{"formula": "orthorhombic BaSrGa2F10", "sg": "Imm2", "xc": "PET-MAD-S 1.6+D3(BJ) (machine-learned potential)", "unit-cell volume [Å³]": 431.0, "number of formula units Z": 2}
{"formula": "trigonal Zr3Te2S4", "sg": "P-3m1", "xc": "r²SCAN+rVV10", "unit cell volume [Å³]": 227.1, "number of formula units Z": 1}
{"formula": "tetragonal Ti8AgPdZn2", "sg": "I4/mmm", "xc": "PET-OMAD-S (machine-learned potential)", "volume of the unit cell (Z = 2) [Å³]": 381.0}
{"formula": "monoclinic ordered Zr0.25Ti0.75O2", "sg": "P2", "xc": "rigid-ion Morse (force field)", "cell volume [Å³]": 131.3, "number of atoms in the cell": 12}
{"formula": "rock-salt BaTe", "sg": "Fm-3m", "xc": "PBE+D3(BJ)", "unit cell volume (8 atoms) [Å³]": 339.4, "volume per atom [Å³]": 42.42}
{"formula": "orthorhombic MnCo", "sg": "Imma", "xc": "r2SCAN", "conventional cell volume (Z = 4) [Å³]": 99.20}
{"formula": "Co5Zn2SiB2", "sg": "P4/mbm", "xc": "r2SCAN", "conventional cell volume [Å³]": 195.8, "number of formula units Z": 2}
{"formula": "cubic LiIrAl2", "sg": "Fm-3m", "xc": "r2SCAN", "volume of the conventional unit cell [Å³]": 216.2, "number of atoms in the cell": 16, "volume per atom [Å³]": 13.51}
{"formula": "trigonal Sn2GeSSe5", "sg": "P3m1", "xc": "HSE06+D3(BJ)", "cell volume (Z = 1) [Å³]": 207.4}
{"formula": "Hf2ZrTi2O10", "sg": "R3m", "xc": "PET-OMat-S (machine-learned potential)", "cell volume (hexagonal axes) [Å³]": 466.7, "number of formula units Z": 3}
{"formula": "tetragonal perovskite BaTiO3", "xc": "SOGGA", "cell volume (Z = 1) [Å³]": 62.73}
{"formula": "monoclinic Ga2AlV3O12", "sg": "C2/m", "xc": "r²SCAN+U", "unit-cell volume [Å³]": 798.5, "number of formula units Z": 4}
{"formula": "monoclinic YAgSnTe3", "sg": "P2_1/m", "xc": "PET-OMAD-S (machine-learned potential)", "unit cell volume [Å³]": 350.0, "number of atoms in the cell": 12}
{"formula": "SiCO4", "sg": "P21", "xc": "PBEsol", "conventional cell volume [Å³]": 128.0, "number of formula units Z": 2}
{"formula": "hexagonal Li2CuAs", "sg": "P6_3/mmc", "xc": "PBEsol", "unit-cell volume (8 atoms) [Å³]": 116.2}
{"formula": "hexagonal ZnSc2PbO6", "sg": "P-6m2", "xc": "PBE", "conventional cell volume [Å³]": 129.6, "number of atoms in the cell": 10}